DFT results

[r2SCAN+D3(BJ)-ATM] TlTaSe₃ in #62: cell volume V (20 atoms) = 518.9 Å³
[r2SCAN] Ga2AlN2P in P3m1: cell volume V (Z = 2) = 164.4 Å³, volume per atom = 13.70 Å³
[PET-OMat-S (machine-learned potential)] HfTiMoPd in #99: cell volume V = 68.25 Å³, number of atoms in the cell = 4
[PBEsol] Nd2AuZnSi2 in P-6m2: cell volume V (6 atoms) = 126.8 Å³
[r2SCAN] He₂Ba₂CuScO₄ in #123: cell volume V (Z = 1) = 143.8 Å³, volume per atom = 14.38 Å³
[MS1] Rb₂LaLuTe₄ in #10: cell volume V (Z = 1) = 315.2 Å³
[r2SCAN+U+rVV10] K₂TlVCl₆ in #2: cell volume V = 285.3 Å³, number of atoms in the cell = 10, volume per atom = 28.53 Å³
[r2SCAN] PdPS in #60: cell volume V = 449.8 Å³, number of atoms in the cell = 24
[r2SCAN] HfNiRh2 in P4/mmm: cell volume V = 57.40 Å³, number of atoms in the cell = 4
[LDA] W₂SiGe in #65: cell volume V = 117.1 Å³, number of atoms in the cell = 8
[PBEsol] AuAlSeS in #3: cell volume V (8 atoms) = 159.1 Å³
[r2SCAN] ZnTe in F-43m: cell volume V = 228.4 Å³, number of formula units Z = 4
[PBEsol] Al₄NP₃ in #160: cell volume V (hexagonal axes, Z = 3) = 426.6 Å³, volume per atom = 17.77 Å³
[revPBE] monoclinic GaTe in #12 (remark: it relaxed far from the starting structure): cell volume V (24 atoms) = 1089 Å³
[r2SCAN] YReFe₂B₂ in #166: cell volume V (hexagonal axes, 54 atoms) = 668.5 Å³
[r2SCAN] K2CoO2 in P212121: cell volume V (Z = 4) = 358.2 Å³
[HSE06] Heusler TiFe₂Sn: cell volume V (16 atoms) = 212.3 Å³
[r2SCAN] SnPb₂STe₂ in #12: cell volume V = 750.9 Å³, number of atoms in the cell = 24
[PBEsol] Fr2Tl2I3Br in Pm: cell volume V = 377.1 Å³, number of formula units Z = 1, volume per atom = 47.13 Å³
[PBE] CrSeCl in #62: cell volume V (12 atoms) = 262.7 Å³
[r2SCAN+rVV10] Li2HfAs2 in P-3m1: cell volume V (5 atoms) = 90.75 Å³
[r2SCAN] Sc₂B in #164: cell volume V = 64.41 Å³, number of formula units Z = 1
[r2SCAN] Co₃Ag₃Sn₂ in #115 (remark: doubtful): cell volume V = 129.2 Å³, number of atoms in the cell = 8
[HSE06] Li₂Ti₄O₉ in #165: cell volume V = 299.7 Å³, number of formula units Z = 2, volume per atom = 9.990 Å³
[LDA] antifluorite Rb₂O: cell volume V (12 atoms) = 279.1 Å³, volume per atom = 23.26 Å³
[SevenNet-0 (machine-learned potential)] ScNi2In in Fm-3m: cell volume V = 247.6 Å³, number of atoms in the cell = 16, volume per atom = 15.47 Å³
[HSE06] LaLuSi2B2O10 in Pc: cell volume V = 349.4 Å³, number of formula units Z = 2
[r2SCAN] SrCaMnSb₂ in #9: cell volume V (Z = 4) = 614.2 Å³, volume per atom = 30.71 Å³
[PET-OMat-S (machine-learned potential)] BiSi₃ in #229: cell volume V (8 atoms) = 169.8 Å³
[r2SCAN] CoAl₆Sn₂ in #189: cell volume V = 164.1 Å³, number of formula units Z = 1
[r2SCAN] MnP-type IrSi: cell volume V = 113.4 Å³, number of atoms in the cell = 8, volume per atom = 14.17 Å³
[PBE] HgIrO₃ in #63: cell volume V = 269.7 Å³, number of atoms in the cell = 20